First-principles data

AuBe5-type GdCu₅ by r2SCAN → permittivity at 633 nm (ε1) -4.5, permittivity at 633 nm (ε2) 23
Ba2GaGeAs (space group Pmmn) by r2SCAN+rVV10 → permittivity at 633 nm (ε1) 12, permittivity at 633 nm (ε2) 10